Simulation summary

Within r2SCAN+rVV10, monoclinic Mn2 O5 P1 (C2/c, #15) is found to have a formation energy from the elements of -2.29 eV per atom.

monoclinic C1 Mo1 Ta1 (P2_1/c, #14) was studied in r2SCAN meta-GGA, where its formation energy from the elements equals -0.41 eV per atom.

tetragonal Al2 Ni1 Rh1 (P4/mmm, #123) was studied in GGA-PBEsol, where its formation energy from the elements equals -0.87 eV per atom.

orthorhombic As2 Na2 Ni1 (Cmcm, #63) was studied in r2SCAN meta-GGA, where its formation energy from the elements equals -0.47 eV per atom.

hexagonal Fe1 Ir3 Sc2 (P6_3/mmc, #194) was studied in r2SCAN meta-GGA, where its formation energy from the elements equals -0.78 eV per atom.

Within optB86b-vdW, rhombohedral hafnium diselenide (R-3m, #166) is found to have a formation energy from the elements of -1.33 eV per atom.

Within GGA-PBE, orthorhombic Co1 Si1 Th1 (Immm, #71) is found to have a formation energy from the elements of -0.63 eV per atom.

HeSiO2 (Ima2) was studied in PBE0, where its formation energy from the elements equals -2.19 eV per atom.

Within r2SCAN meta-GGA, monoclinic Ba1 Br3 Li1 (P2_1/m, #11) is found to have a formation energy from the elements of -2.18 eV per atom.

Within r2SCAN+D4, monoclinic Nb1 O5 V1 (Cm, #8) is found to have a formation energy from the elements of -2.69 eV per atom.

Within r2SCAN meta-GGA, Li2Th3Si3H (P-62m) is found to have a formation energy from the elements of -0.49 eV per atom.

tetragonal As1 La1 O1 Pd1 (P4/nmm, #129) was studied in GGA-PBE, where its formation energy from the elements equals -1.90 eV per atom.